At the DFT-r2SCAN level, Nd3O12Sb5 (#217) shows a phonon contribution to the entropy (T = 50 K) of 48 J/(mol K), a phonon contribution to the entropy (T = 100 K) of 150 J/(mol K), a phonon contribution to the entropy (T = 200 K) of 340 J/(mol K), a phonon contribution to the entropy (T = 298 K) of 490 J/(mol K), a phonon contribution to the entropy (T = 600 K) of 800 J/(mol K) and a phonon contribution to the entropy (T = 1000 K) of 1046 J/(mol K).
According to DFT-r2SCAN, Ge3La2Ni4Si (#115) has a distance to the convex hull of 18 meV per atom, an E_coh of 5.00 eV atom⁻¹, a density of states at the Fermi level of 0.63 per eV per atom, a bare Sommerfeld coefficient of 14.9 mJ/(mol K²) and a ρ of 7.49 g/cm³.
According to PBEsol+DMFT, the (110) surface of HfNbMn2 (Fm-3m) (6.5 Å film) has a Sommerfeld constant of 44.72 mJ/(mol K²).
At the DFT-r2SCAN level, calcium selenate (CaSeO4) (#64) shows a phonon contribution to the entropy (T = 50 K) of 8.4 J/(mol K), a phonon contribution to the entropy (T = 100 K) of 33.6 J/(mol K), a phonon contribution to the entropy (T = 200 K) of 82.8 J/(mol K), a phonon contribution to the entropy (T = 298 K) of 123.0 J/(mol K), a phonon contribution to the entropy (T = 600 K) of 210.0 J/(mol K) and a phonon contribution to the entropy (T = 1000 K) of 281.4 J/(mol K).
At the DFT-r2SCAN level, Au5Ni (#12) shows a distance to the convex hull of 62 meV per atom, an E_coh of 3.57 eV atom⁻¹, a density of states at the Fermi level of 0.36 per eV per atom, a bare Sommerfeld coefficient of 5.10 mJ/(mol K²), a ρ of 17.55 g/cm³ and a heat of formation with spin-orbit effects included of 0.054 eV atom⁻¹.
At the PBEsol+DMFT level, S2Te2TiW (#187) shows a Sommerfeld constant of 7.410 mJ/(mol K²).
At the r²SCAN, harmonic level, La2Ru (#62) shows a band-edge frequency ratio f_upper/f_lower of the first phononic bandgap calculated with r2SCAN (1 if no gap exists) of 1, a r2SCAN zero-point vibrational energy of 16.8 meV per atom and a vibrational contribution to the entropy at 298 K using the r²SCAN functional of 144.3 J/(mol K).
At the PBEsol+DMFT level, the (0001) surface of RuIr2Si2 (P-3m1) (10.2 Å film) shows a Sommerfeld constant of 7.615 mJ/(mol K²).